When tetragonal ZnBeGe$_{2}$N$_{4}$ (I-4, no. 82) is calculated with r2SCAN+rVV10, the largest acousto-optic figure of merit for longitudinal sound is 2.04 10⁻¹⁵ s³/kg, the largest Brillouin figure n⁷p²/ρv is 38.0 10⁻⁹ m² s/kg, the change of the mean refractive index with pressure is -2.69 10⁻³ per GPa and the largest stress-optic coefficient is 4.29 per TPa.